crystal; space group; system; functional; remark; result
Y3Au4Ge2Si2; Immm; -; r²SCAN; -; "CIELAB lightness L* 76; colour parameter a* 0.00; b* 1; C* (CIELAB color) 1"
Ag5Au2Sn; Pbam; -; r²SCAN; -; "silver 4d density of states at the Fermi energy per eV per silver atom 0.046; gold 5d density of states at the Fermi energy per eV per gold atom 0.077; tin 5s density of states at the Fermi energy per eV per tin atom 0.085; tin 5p density of states at the Fermi energy per eV per tin atom 0.59"
C20H14F2O3; P-1; -; r²SCAN+rVV10; -; "average net Bader charge per C atom 0.19 e; average net Bader charge per H atom 0.09 e; average net Bader charge per O atom -1.19 e; average net Bader charge per F atom -0.69 e"
GaBN2; P-4m2; -1% uniaxial strain parallel to [110]; DFT-LDA; doubtful: the result may have an error that comes from the set-up or the analysis; mh* (harmonic average over directions) 0.594 m_0
CdPaPuO6; P42nm; -; r²SCAN+U; -; site-resolved magnetic moment (Pu) 2.78 μB
V2O(BO3); P21/c; -; r²SCAN+U; -; "C44 103 GPa; C55 43.4 GPa; C66 45.8 GPa; C15 -0.1 GPa; C25 -3.1 GPa; C35 4.8 GPa"
BaMgZnSi2; I-4m2; -; r²SCAN; -; "unscreened Drude plasma energy 2.52 eV; minimum unscreened plasma energy over polarizations 2.33 eV; lowest-energy plasmon 12.54 eV; αs (opaque sample) 53 %; luminous transmittance T_lum for a 10 nm thin film 21 %; width of the energy range where the principal components of Re ε differ in sign 0.00 eV"
famatinite-type In0.25Ga0.75N(102) slab; -; -; r²SCAN; -; surface ionisation energy 5.69 eV